Calculated properties

- AlCl3·6H2O (space group R-3c): r2SCAN+rVV10 3p-projected electron count per Al site in the occupied bands 0.7, aluminum 3p band centre (filled states only, valence band top at zero) -5.71 eV, 2p-projected electron count per O site in the occupied bands 5.0, oxygen 2p band centre (filled states only, valence band top at zero) -4.88 eV, 1s-projected electron count per H site in the occupied bands 0.4, hydrogen 1s band centre (filled states only, valence band top at zero) -7.28 eV
- La2RhZn7 (space group P-4m2): r2SCAN meta-GGA formation energy per atom -0.40 eV per atom
- AgBiTeSe (space group P6_3mc): r2SCAN+rVV10 ρ_calc 7.27 g/cm^3
- BaAuAg (space group C2/m): r2SCAN meta-GGA calculated energy gap 0.00 eV